- Ag5Al in No. 12: DFT-r2SCAN elastic stiffness constant C11 160 GPa, elastic stiffness constant C12 86.7 GPa, elastic stiffness constant C13 75.6 GPa, elastic stiffness constant C22 161 GPa, elastic stiffness constant C23 75.7 GPa, elastic stiffness constant C33 170 GPa